Computed values

1. GdIrPt (Imma): r²SCAN conventional cell volume (12 atoms) 220.8 Å³
2. BaCoFeCmO6 (Cm): r2SCAN+U conventional cell volume 234.6 Å³, number of atoms in the cell 20
3. Sr3Cu2Fe2O5S2 (I4/mmm): r²SCAN conventional cell volume 402.9 Å³, number of atoms in the cell 28
4. WN (P63mc): SevenNet-0 (machine-learned potential) conventional cell volume 47.78 Å³, number of atoms in the cell 4
5. trigonal VCr3Ga2C2 (P3m1): r²SCAN conventional cell volume (Z = 1) 91.84 Å³, volume per atom 11.48 Å³
6. monoclinic La8Ni2Ru (C2/m): r²SCAN conventional cell volume (22 atoms) 715.0 Å³, volume per atom 32.50 Å³
7. tetragonal BeHgSnSe4 (I-4): GGA-PBEsol conventional cell volume 354.9 Å³, number of formula units Z 2
8. Ta2Al (I41/amd): MACE-MPA-0 (machine-learned potential) conventional cell volume 409.2 Å³, number of atoms in the cell 24
9. tetragonal Tl2AlCrF6 (I4/mmm): r2SCAN+U conventional cell volume (20 atoms) 307.6 Å³
10. trigonal Hf2TiSnC4 (P3m1): GGA-PBEsol conventional cell volume 118.8 Å³, number of formula units Z 1
11. tetragonal RbTlTe2 (I4/mcm): r2SCAN+rVV10 conventional cell volume (16 atoms) 582.2 Å³
12. trigonal TiTa3Mn8 (P3m1): r²SCAN conventional cell volume (12 atoms) 170.3 Å³, volume per atom 14.19 Å³
13. orthorhombic CsTe4 (Pbcm): r2SCAN+rVV10 conventional cell volume (80 atoms) 3355 Å³
14. orthorhombic magnesium ditelluride (MgTe2) (Pnnm): HSE conventional cell volume (6 atoms) 181.5 Å³, volume per atom 30.25 Å³
15. rhombohedral Y5Ti3N8 (R-3m): GGA-PBEsol conventional cell volume (hexagonal axes, Z = 3) 583.5 Å³
16. wolframite-type MgWO4 (P2/c): PET-OMAD-S (machine-learned potential) conventional cell volume (Z = 2) 131.6 Å³, volume per atom 10.96 Å³
17. monoclinic GeHfO4 (P21/m): GGA-PBEsol conventional cell volume 212.2 Å³, number of formula units Z 2
18. orthorhombic TiGeSi (Imm2): HISS conventional cell volume (6 atoms) 87.54 Å³
19. trigonal LiVW2O9 (P-3m1): PBE+U conventional cell volume 167.6 Å³, number of formula units Z 1
20. monoclinic Mo3O8 (P2/c): r2SCAN+U conventional cell volume 1192 Å³, number of formula units Z 6
21. hexagonal SrHoSi4N7 (P63mc): r²SCAN conventional cell volume 306.0 Å³, number of atoms in the cell 26
22. orthorhombic SrSnS3 (Pnma): HSE06+D3 conventional cell volume (20 atoms) 432.6 Å³
23. rhombohedral RbScPBr (R3m): GGA-PBE conventional cell volume (hexagonal axes) 343.9 Å³, number of formula units Z 3, volume per atom 28.66 Å³
24. orthorhombic SrAgNbO4 (Pmc21): r²SCAN conventional cell volume (Z = 2) 215.9 Å³